DFT results

Compound	Symmetry	System	Method	Result
Cs2PbCl4Br2	No. 139	same cell size and shape as Cs2GeCl4Br2	MS-PBEl	calculated direct band gap 1.390 eV
CaNi2Ga2	No. 129	-	r²SCAN	ΔH_f -0.45 eV per atom
KNb3O8	Cmcm	Hf on Nb's site, site 4c at 0 0.76 0.25	r2SCAN with HSE06 band edges	number of unpaired spins in charge state +2 1; number of unpaired spins in charge state +1 0.00; number of unpaired spins in charge state 0 1; number of unpaired spins in charge state -1 0.00
LaCrAl11	C2/m	-	r²SCAN	free-carrier plasma frequency 3.92 eV; root-mean-square Fermi velocity 5.04 ×10⁵ m/s; ρ·λ 17.3 ×10⁻¹⁶ Ω m²; smallest intraband plasma frequency 2.56 eV; max. plasma freq. 4.60 eV; product of bulk resistivity and mean free path (ρ_0λ) along the optimal axis 12.9 ×10⁻¹⁶ Ω m²